| crystal | space group | system | theory | remark | result |
|---|---|---|---|---|---|
| Y4CP | C2/c, no. 15 | - | r2SCAN+rVV10 | - | resistivity times mean free path along worst axis 78.3 ×10⁻¹⁶ Ω m²; spin polarisation of current 12 % |
| Sr2FeO2F2 | I4/mmm | -3.6% uniaxial strain along [110], other dimensions held | DFT (r2SCAN) | - | lowest optical phonon at the zone centre (negative if imaginary) 125.5 cm⁻¹ |
| magnesium titanium nitride (MgTi2N3) | Immm, no. 71 | (103) face | DFT (r2SCAN) | - | surface energy 1.34 J/m² |
| strontium copper selenide (SrCu2Se4) | I4_1/a, no. 88 | +3.6% equibiaxial strain in (001), other strain components zero | hybrid DFT (HSE06) | - | calculated band gap 0.00 eV |
| intermetallic SrMg6In2 | P4/mmm, no. 123 | - | DFT (r2SCAN) | - | interband ε2 (0.5 eV) 67; interband ε2 (0.75 eV) 48; interband ε2 (1 eV) 33; interband ε2 (1.25 eV) 41; interband ε2 (1.5 eV) 33; interband ε2 (2 eV) 19 |
| ScMg3Pt3 | Cmmm | - | DFT (r2SCAN) | - | reflectance (450 nm) 45 %; reflectance (550 nm) 57 %; reflectance (633 nm) 65 %; reflectance (650 nm) 66 % |
| Si3C | P3m1 | at 6 GPa | DFT (PBEsol) | doubtful: the cell's symmetry or starting geometry may have kept it from a lower structure | density of states within about 0.4 eV of the Fermi level 0.292 states/eV per atom |
| intermetallic HfPt2Zn | I4/mmm, no. 139 | - | DFT (r2SCAN) | - | colour CIELAB (L*) 79; colour CIELAB (a*) -1; colour CIELAB (b*) 0.00; colour CIELAB (C*) 1 |
| anti-PbCl2-type dirubidium telluride | - | T = 300 K | r2SCAN+rVV10 | - | lattice thermal conductivity (a) 0.45 W/(m K); lattice thermal conductivity (b) 0.41 W/(m K); lattice thermal conductivity (c) 0.50 W/(m K) |
| magnesium copper silicide (Mg2Cu3Si) | R-3m, no. 166 | - | r2SCAN+D3(BJ)-ATM | - | energy of formation -0.23 eV per atom |
| half-Heusler TbNiSb | F-43m | - | GW (G0W0@r2SCAN) | - | quasiparticle weight at valence top 0.77; quasiparticle weight at conduction bottom 0.71 |
| PbCl2-type barium difluoride | - | O at the F position (O_F), 4c (0.36, 0.25, 0.43) | r2SCAN with HSE06 band edges | - | transition level above valence band (+2/+1) 1.22 eV; transition level below conduction band (+2/+1) 7.90 eV; transition level above valence band (+1/0) 1.88 eV; transition level below conduction band (+1/0) 7.24 eV; transition level above valence band (0/-1) 4.17 eV; transition level below conduction band (0/-1) 4.95 eV |
| strontium bismuth oxide (SrBiO3) | R-3c, no. 167 | - | HSE06 + SOC | - | undoped conductivity over relaxation time (300 K) 250 ×10¹⁸ per Ω m s; undoped conductivity over relaxation time (600 K) 250 ×10¹⁸ per Ω m s; undoped conductivity over relaxation time (900 K) 250 ×10¹⁸ per Ω m s |
| Sc$_{4}$In$_{2}$O$_{9}$ | P$\bar{3}$c1, no. 165 | substitutional dysprosium impurity at the indium site, under the most favorable growth conditions for the defect | r2SCAN with HSE06 band edges | further charges may be stable | formation energy with Fermi level at valence band top (charge 0) 0.14 eV |
| Ga2Te2IBr | Cm, no. 8 | - | r2SCAN+rVV10 | - | energy above hull 46 meV/atom; cohesive energy 2.87 eV/atom; density 4.70 g/cm³; formation energy with spin-orbit coupling -0.527 eV/atom |
| intermetallic Sc2ZrIn | P4/mmm, no. 123 | ε_biax = -2% in the (001) plane | DFT-LDA | - | lowest optical phonon at the zone centre (negative if imaginary) 104.8 cm⁻¹ |